r2SCAN+rVV10 with HSE06 band edges run on KS2Tb in R-3m, no. 166, sulfur-site nitrogen (N(S)) finished: zero phonon line (electron capture at charge 0) = 2.33 eV, relaxation energy (electron capture at charge 0) = 0.70 eV, mean phonon energy (electron capture at charge 0) = 27 meV, lower bound on the Huang Rhys factor (electron capture at charge 0) = 26.2, classical barrier to nonradiative capture (electron capture at charge 0) = 0.96 eV, emission peak if radiative (electron capture at charge 0) = 1.63 eV
DFT-r2SCAN run on Ag2Al3Y3 (1 0 0) surface in Cmcm, no. 63, Ag2Al3Y3-terminated, with Ag2Al3Y3 beneath finished: surface energy = 1.4 J/m2
DFT-r2SCAN run on In2Mg2Ni in Ibam, no. 72 finished: states at the Fermi level = 0.49 per eV per atom
r2SCAN+rVV10 run on Fm-3m CaSe(100) on F-43m DyNiSb(100) finished: work of separation = 0.89 J/m², shortest distance across = 2.55 Å, interface dipole = -1.03 eV
r2SCAN+rVV10 run on K2PRb in Fm-3m, no. 225 finished: distance to the next valence band = 0.00 eV
DFT-r2SCAN run on Au4Cu2Y3 in C2/m, no. 12 finished: unscreened plasma energy of free electrons = 5.04 eV, least unscreened plasma energy over polarisations = 3.86 eV, lowest plasmon = 11.83 eV, plasmonic quality −ε1/ε2 at 633 nm = 1.1, sunlight absorbed by an opaque piece = 33 %, daylight through a 10 nm film = 45 %
DFT-PBEsol run on NdPdPb2 in Cmcm (remark: doubtful) finished: density of states within about 0.4 eV of the Fermi level = 1.864 states/eV per atom
DFT-r2SCAN run on Cs3F9PbZn2 in P-3m1, no. 164 finished: energy above hull = 17 meV/atom, cohesive energy = 3.80 eV/atom, density = 5.91 g/cm³, formation energy with spin-orbit coupling = -2.731 eV/atom
r2SCAN with HSE06 band edges run on Y2Hf2O5Se2 in I4/mmm, O vacancy, site 8g at 0 0.5 0.1 (remark: further charges may be stable) finished: zero phonon line (electron capture at charge +1) = 1.72 eV, relaxation energy (electron capture at charge +1) = 0.69 eV, mean phonon energy (electron capture at charge +1) = 45 meV, lower bound on the Huang Rhys factor (electron capture at charge +1) = 15.4, classical barrier to nonradiative capture (electron capture at charge +1) = 0.38 eV, emission peak if radiative (electron capture at charge +1) = 1.02 eV
DFT-HSE06 run on Ag3P7Pb in P2_1/m, no. 11 finished: computed band gap = 1.2 eV
DFT-r2SCAN run on Ga4LaNb2 in I4/mmm, no. 139 finished: field gradient Vzz (La) = 9.44 ×10²¹ V/m², field gradient's asymmetry (La) = 0.00, quadrupole coupling size (La) = 47.0 MHz, highest NQR line (La) = 10.1 MHz, field gradient Vzz (Nb) = -8.11 ×10²¹ V/m², field gradient's asymmetry (Nb) = 0.00
r2SCAN+rVV10 shifted to the HSE06 gap run on Cs2I2K2S in I4/mmm, no. 139 finished: computed onset above band gap = 0.23 eV, onset of direct absorption at 10 per μm = 4.92 eV, direct absorption at 589 nm = 0.00 per μm, efficiency of an ideal solar cell 0.5 μm thick by direct absorption = 7.9 %
r2SCAN+rVV10 run on magnesium hexafluoroantimonate (MgSb2F12) in C2, no. 5 finished: hole mass (along b) = 8.1 m_e, hole mass (along a) = 10 m_e
DFT-r2SCAN run on AlBa2F9Zn in Pnma, no. 62 finished: electron mass (along b) = 0.54 m_e, electron mass (along c) = 0.56 m_e, electron mass (along a) = 0.61 m_e
r2SCAN, with independent particles run on Mg3OsO6 in R-3 finished: film's extinction coefficient k at 248 nm = 0.41, film's refractive index n at 248 nm = 1.57
DFT (LDA) run on skutterudite CoAs3 in Im-3 finished: elastic constant C33 = 288 GPa, elastic constant C44 = 86.8 GPa, elastic constant C66 = 86.8 GPa
DFT-r2SCAN run on Ag5Ga12Zn2 in C2/m, no. 12 finished: states at the Fermi level = 0.28 per eV per atom
BEEF-vdW run on rock-salt ytterbium monosulfide finished: elastic constant C33 = 139 GPa, elastic constant C44 = 36.1 GPa, elastic constant C66 = 36.1 GPa
DFT-r2SCAN run on LaORuSb in P4/nmm, no. 129 finished: electrons per atom (filled shells, La 5d) = 1.4, band centre from the Fermi level (filled shells, La 5d) = -4.18 eV, electrons per atom (filled shells, La 4f) = 0.2, band centre from the Fermi level (filled shells, La 4f) = -3.36 eV, electrons per atom (filled shells, Ru 4d) = 7.6, band centre from the Fermi level (filled shells, Ru 4d) = -1.94 eV
r2SCAN+rVV10 run on Al2CaSb4Sr2 in C2/m, no. 12 finished: states at the Fermi level per eV per atom of its element (Sr 4d) = 0.014, states at the Fermi level per eV per atom of its element (Ca 3d) = 0.005, states at the Fermi level per eV per atom of its element (Al 3p) = 0.013, states at the Fermi level per eV per atom of its element (Sb 5s) = 0.002, states at the Fermi level per eV per atom of its element (Sb 5p) = 0.029
r2SCAN shifted to the HSE06 gap run on CaGe2O6Zn in C2/c, no. 15 finished: refractive index at 589 nm (at 9° from a) = 1.74, refractive index at 589 nm (along b) = 1.75, refractive index at 589 nm (nearly perpendicular to the ab plane) = 1.78
r2SCAN+rVV10 run on Na2Pb3Se6U in C2/m, no. 12 finished: sizes of spin moments (with spin-orbit coupling, U) = 1.87 μB
r2SCAN+U run on CrO6WY in P-31c, no. 163 finished: mean electron mass = 4.20 m_e
DFT-HSE06 run on Ba24Sc23O56(AsO4) in Pm finished: computed band gap = 3.3 eV
DFT-r2SCAN run on BaO6PdRu in P312, no. 149 finished: states at the Fermi level per eV per atom of its element (Ba 5d) = 0.044, states at the Fermi level per eV per atom of its element (Pd 4d) = 0.18, states at the Fermi level per eV per atom of its element (Ru 4d) = 0.91, states at the Fermi level per eV per atom of its element (O 2p) = 0.25
DFT-HSE06 run on Cs2O7P2Rb2 in C2/m, no. 12 finished: computed least direct gap = 6.32 eV, computed band gap with spin-orbit coupling = 6.32 eV
DFT-r2SCAN run on GaInRh2Sc4 in R-3m, no. 166 finished: field gradient Vzz (Rh) = -0.01 ×10²¹ V/m², field gradient Vzz (In) = -1.04 ×10²¹ V/m², field gradient's asymmetry (In) = 0.00, quadrupole coupling size (In) = 19.4 MHz, highest NQR line (In) = 3.23 MHz, field gradient Vzz (Ga) = 0.48 ×10²¹ V/m²
DFT-r2SCAN run on GeLi2O6Te in R3, no. 146 finished: field gradient Vzz (Ge) = 2.00 ×10²¹ V/m², field gradient's asymmetry (Ge) = 0.00, quadrupole coupling size (Ge) = 9.49 MHz, highest NQR line (Ge) = 1.58 MHz, field gradient Vzz (Te) = 3.36 ×10²¹ V/m², field gradient's asymmetry (Te) = 0.00
LAK run on lutetium (Lu) in P6_3/mmc, no. 194 finished: lattice constant a = 3.520 Å, lattice constant c = 5.695 Å; vs measured: a = 3.505, c = 5.553 Å (hexagonal)
DFT-HSE06 run on Ga4BiAs3 in Amm2 finished: computed band gap with spin-orbit coupling = 0.00 eV
DFT-r2SCAN run on AuPaRu2 in P4/mmm, no. 123 finished: resistivity times mean free path along worst axis = 13.1 ×10⁻¹⁶ Ω m², spin polarisation of current = -13 %
DFT-r2SCAN run on Cu2H6K3Na in P-3m1, no. 164 finished: hole mass (in the ab plane) = 2.4 m_e, hole mass (along c) = 7.2 m_e